Calculated properties

[r²SCAN] Mn2FeRh4Sb (Pmmn): conventional cell volume = 234.6 Å³, number of formula units Z = 2, volume per atom = 14.66 Å³
[r²SCAN] MgAgZnGa2 (No. 63): conventional cell volume = 349.2 Å³, number of atoms in the cell = 20
[r²SCAN] Mn3BeSe4 (P-43m) (remark: not the ground state): conventional cell volume = 187.7 Å³, number of atoms in the cell = 8
[PET-MAD-S 1.6 (machine-learned potential)] Sc2Sb (P4/nmm): conventional cell volume (6 atoms) = 139.8 Å³
[r2SCAN+rVV10] NiAs2S4 (Pnma): conventional cell volume (Z = 4) = 537.6 Å³, volume per atom = 19.20 Å³
[PBEsol] Ta2AlCo5 (No. 21): conventional cell volume (Z = 2) = 195.6 Å³, volume per atom = 12.22 Å³
[r2SCAN+rVV10] Ba4PdPtI2 (P2/m): conventional cell volume (Z = 1) = 307.6 Å³
[r²SCAN] La6In2C (No. 225): conventional cell volume (36 atoms) = 1103 Å³
[r²SCAN] YScIn2N4 (R3m): conventional cell volume (hexagonal axes) = 617.0 Å³, number of atoms in the cell = 48
[SCAN] Sc2CuSi2 (No. 127): conventional cell volume (Z = 2) = 163.8 Å³
[r2SCAN+rVV10] CuInZrSe2S (No. 164): conventional cell volume = 268.3 Å³, number of formula units Z = 2
[r²SCAN] LiMgRuGe (F-43m): conventional cell volume = 226.7 Å³, number of formula units Z = 4